Simulation summary

[r²SCAN] intermetallic Sr₂IrGa₆ (P3̄m1): electric field gradient Vzz at Sr = 2.07 ×10²¹ V/m², electric field gradient asymmetry η at the strontium nucleus = 0.00, Sr quadrupolar coupling constant CQ (absolute value) = 15.3 MHz, position of the highest-frequency peak in the strontium NQR spectrum = 2.55 MHz, electric field gradient Vzz at Ga = -9.04 ×10²¹ V/m², electric field gradient asymmetry η at the gallium nucleus = 0.10
[r²SCAN+rVV10] Pd₃As₂S₈ (P3̄m1): average on-site force constant of Pd = 209 N/m, average on-site force constant of As = 302 N/m, average on-site force constant of S = 153 N/m
[r²SCAN+rVV10] C7H6BFO2 (P-1): C24 = 0.5 GPa, C25 = -0.6 GPa, C26 = 5.5 GPa, C34 = 4.6 GPa, C35 = -7.9 GPa, C36 = -3.4 GPa
[r²SCAN with HSE06 band edges] In2S3 (R-3c), Zr on In's site, in the growth that favours it most (remark: further charges may be stable): formation energy (charge +1, Fermi level at VBM) = -1.27 eV, formation energy (charge 0, Fermi level at VBM) = 0.12 eV
[r²SCAN+U] ordered K₁.₅Na₀.₅Ni₂Si₂O₇ (P312): largest atomic magnetic moment = 1.73 μB, spontaneous magnetization = 0.00 T, energy of the lowest non-ferromagnetic order relative to the ferromagnetic state = -3 meV per magnetic atom
[r²SCAN] VNi6Ir (Amm2): minimum Ni–Ni interatomic distance = 2.46 Å, V–Ir nearest-neighbor distance = 2.47 Å
[r²SCAN] B20 FeGe (P2₁3), point defect V(Ge)⁰, germanium chemical potential at its upper limit (remark: ends as Fe on Ge's site beside a vacancy of Fe): unrelaxed defect formation energy = 1.32 eV, Δμ_tot = 1.2 μB
[PBEsol] SrIn3 (P63/mmc): density ρ = 6.55 g/cc, decomposition energy ΔEd (compound minus competing phases) = 24 meV per atom, electronic density of states at the Fermi level N(EF) = 0.59 per eV per atom
[r²SCAN+rVV10 with HSE06 band edges] Re (0001) bonded to rutile-structured TiO₂ (101): Schottky barrier Φn = 0.60 eV
[r²SCAN] intermetallic V₃Pd (Fm3̄m) (remark: the magnetic order is undecided): largest atomic magnetic moment = 1.32 μB, spontaneous magnetization = 0.24 T, magnitude of the spin polarization at the Fermi level = 89 %, energy of the lowest non-ferromagnetic order relative to the ferromagnetic state = -34 meV per magnetic atom
[r²SCAN] LiLa₂AuO₂Te₂ (P4̄m2): formation energy = -2.28 eV atom⁻¹
[r²SCAN] Ca4Ir7Sb6 (Im-3m): superconducting gap parameter Δ = 0.032 meV, London length λL = 120 nm, superconducting coherence length = 1200 nm, γ (with electron-phonon mass enhancement) = 26 mJ/(K² mol of formula units), Fermi-level density of states g(EF) summed over spin = 0.46 per eV per atom, Drude plasma frequency = 2.0 eV
[r²SCAN] barium magnesium silicide BaMg₂Si₂ (I4/mmm): vibrational free energy at 50 K = 36 meV per atom, vibrational free energy at 100 K = 33 meV per atom, vibrational free energy at 200 K = 17 meV per atom, vibrational free energy at 298 K = -9 meV per atom, vibrational free energy at 600 K = -131 meV per atom, vibrational free energy at 1000 K = -352 meV per atom
[r²SCAN+rVV10] NdYbSe3 (Cmcm): Nd 5d PDOS at EF (states/eV/Nd atom) = 0.016, Yb 5d PDOS at EF (states/eV/Yb atom) = 0.019, Yb 4f PDOS at EF (states/eV/Yb atom) = 1.17, Se 4p PDOS at EF (states/eV/Se atom) = 0.11
[r²SCAN+U] manganese zirconium tantalum oxide MnZrTaO₆ (P4₂nm): magnetic moment per atom = 0.00 μ_B/atom
[r²SCAN+rVV10] orthorhombic GeSe (100) covered by tetragonal InGaSb₂ (100) [zincblende (110)]: work of separation W_sep = 0.33 J/m2, d_min (film–substrate) = 3.04 Å, interface dipole Δ = -0.20 eV